Computed values

crystal; symmetry; method; result
Hg6SnAs2S2F6; P3m1; DFT-r2SCAN; "conventional cell volume 430.1 Å³; number of formula units Z 1"
Cd3PI2Cl; Pm; r²SCAN+rVV10; "unit-cell volume (7 atoms) 233.4 Å³; volume per atom 33.34 Å³"
BiSeI; P63mc; r²SCAN+D3(BJ); unit-cell volume (Z = 2) 209.0 Å³
AlNiP; P63/mmc; SevenNet-l3i5 (machine-learned potential); "conventional cell volume 80.05 Å³; number of atoms in the cell 6"
Li3NbO4; I4/mmm; r²SCAN+D3(BJ)-ATM; unit cell volume (Z = 2) 140.6 Å³
AuCu4; I4/mmm; DFT-r2SCAN; "cell volume 127.1 Å³; number of formula units Z 2; volume per atom 12.71 Å³"
LaHI2; R3m; MACE-MPA-0+D3(BJ) (machine-learned potential); "unit-cell volume (hexagonal axes, Z = 3) 352.8 Å³; volume per atom 29.40 Å³"
LiMn2ScO4; Cmmm; r²SCAN+U; "cell volume (Z = 2) 169.9 Å³; volume per atom 10.62 Å³"
MnRhCoGe; F-43m; DFT-PBEsol; unit-cell volume (Z = 4) 199.9 Å³
Sr2GdCu2GaO7; Ima2; DFT-r2SCAN; "unit cell volume 678.6 Å³; number of formula units Z 4"
Li2IrSb; F-43m; SCAN; volume of the conventional unit cell (Z = 4) 233.8 Å³
MgCdSn2O4; P4mm; rev-vdW-DF2; "conventional cell volume 141.3 Å³; number of formula units Z 1"